Calculated properties

According to PET-OMat-S (machine-learned potential), FeSe2 in C2/m has a cell volume of 309.0 Å³, a number of formula units Z of 6 and a volume per atom of 17.17 Å³.
According to r2SCAN, Ag8Cu4Ca in I4/mmm has a cell volume of 432.1 Å³ and a number of atoms in the cell of 26.